| Crystal | Theory | Remark | ε∞ | Total static dielectric constant |
|---|---|---|---|---|
| glassy Ta₀.₉₄Hf₀.₀₆O₂.₄₇ | r2SCAN+rVV10 | a learned potential made the glass | 4.28 | 19.1 |
| glassy silicon oxynitride (N/(N+O) = 0.76) | r2SCAN+rVV10 | a learned potential made the glass | 3.68 | 7.51 |
| glassy Ta₀.₅₆Ti₀.₃₇Sc₀.₀₇O₂.₂₅ | r2SCAN+rVV10 | a learned potential made the glass | 4.65 | 23.1 |
| amorphous Zn52Ga38Si10 oxide | r2SCAN+rVV10 | a learned potential made the glass | 3.58 | 11.3 |
| glassy Se₀.₆₈As₀.₂₅Sn₀.₀₇ | r2SCAN+rVV10 | a learned potential made the glass | 7.99 | 11.4 |
| glassy Ge₀.₄S₀.₃₇Si₀.₂₃ | r2SCAN+rVV10 | a learned potential made the glass | 9.66 | 12.7 |
| glassy Sn₀.₆₂Zn₀.₂₄Hf₀.₁₄O₁.₇₆ | r2SCAN+rVV10 | a learned potential made the glass | 4.27 | 16.4 |
| glassy zirconium scandium hafnium oxynitride (Sc/(Zr+Sc+Hf) = 0.21, Hf/(Zr+Sc+Hf) = 0.12, N/(N+O) = 0.49) | r2SCAN+rVV10 | a learned potential made the glass | 6.25 | 31.2 |
| amorphous Al77Zr23 oxide | r2SCAN+rVV10 | a learned potential made the glass | 3.32 | 12.0 |
| glassy Hf₀.₈₅Ti₀.₁₅Ox | r2SCAN+rVV10 | a learned potential made the glass | 4.63 | 21.2 |
| glassy Zr₀.₄₈Ta₀.₂₅Si₀.₁₆Y₀.₁₁O₂.₀₇ | r2SCAN+rVV10 | a learned potential made the glass | 4.14 | 19.2 |
| glassy Se₀.₅₉Ge₀.₂₅Sb₀.₁₆ | r2SCAN+rVV10 | a learned potential made the glass | 9.03 | 18.3 |
| glassy hafnium scandium oxynitride (Sc/(Hf+Sc) = 0.31, N/(N+O) = 0.23) | r2SCAN+rVV10 | a learned potential made the glass | 5.12 | 23.1 |
| glassy Se₀.₈₅Sn₀.₁₅ | r2SCAN+rVV10 | a learned potential made the glass | 7.29 | 9.76 |
| glassy Si₀.₆₃Al₀.₁₅Sr₀.₁₂Li₀.₁O₁.₆₆ | r2SCAN+rVV10 | a learned potential made the glass | 2.32 | 5.89 |
| glassy S₀.₃₇Ge₀.₃₃Se₀.₃ | r2SCAN+rVV10 | a learned potential made the glass | 5.01 | 7.03 |
| glassy silicon magnesium oxynitride (Mg/(Si+Mg) = 0.36, N/(N+O) = 0.29) | r2SCAN+rVV10 | a learned potential made the glass | 2.93 | 7.63 |